Calculated properties

LaBiO₂ (P3̄, No. 147); r²SCAN+rVV10; unit cell volume (Z = 18) 1495 Å³
Zr₆CuIn (Pm3̄, No. 200); r²SCAN+SOC; unit cell volume (8 atoms) 169.7 Å³; volume per atom 21.21 Å³
TiTa₂W₄ (C2/m, No. 12); PET-OMAD-S (machine-learned potential); unit cell volume (14 atoms) 227.3 Å³
GdBi₂O₄Br (P4/mmm, No. 123); DFT (r2SCAN); unit cell volume 141.6 Å³; number of formula units Z 1
ordered In₀.₇₅Ga₀.₂₅As (Amm2, No. 38); DFT (PBE); unit cell volume 453.9 Å³; number of atoms in the cell 16; volume per atom 28.37 Å³
Cs2AgSbCl6 double perovskite (Fm-3m); rev-vdW-DF2; unit cell volume 1214 Å³; number of formula units Z 4
Sr₂₃CuNb₄O₃₂ (Cm, No. 8); DFT (r2SCAN); unit cell volume (120 atoms) 2072 Å³
HfTiSi2 (Pmc21); DFT (PBEsol); unit cell volume 125.4 Å³; number of formula units Z 2
La₂LiCuZn₄ (Amm2, No. 38); hybrid DFT (HSE06); unit cell volume (16 atoms) 320.8 Å³
LaNiRhSn₂ (P4/nmm, No. 129); DFT (r2SCAN); unit cell volume 209.0 Å³; number of atoms in the cell 10
NaScZr₂O₆ (Fm3̄m, No. 225); DFT (PBE); unit cell volume 555.0 Å³; number of formula units Z 4; volume per atom 13.88 Å³
CdPbGe2P4 (I-4); hybrid DFT (HSE06); unit cell volume 386.7 Å³; number of formula units Z 2
Li₃LaAs₂ (P3̄m1, No. 164); LAK; unit cell volume (Z = 1) 118.7 Å³
MgIn₄As₄Se (R3m, No. 160); PBEsol+D3(BJ); unit cell volume (hexagonal axes) 824.1 Å³; number of atoms in the cell 30
1T-TiSSe (P3m1, No. 156); rev-vdW-DF2; unit cell volume (3 atoms) 60.52 Å³
Ru₂PtNiAl₄ (P4mm, No. 99); r²SCAN+rVV10; unit cell volume (Z = 1) 104.6 Å³